Simulation summary

We ran HISS on Al2Cd15Ca2Si6O32 (P-1, #2) and found that its calculated difference between the lowest direct and fundamental band gaps (E_dir − E_g) in HISS is 0.01 eV.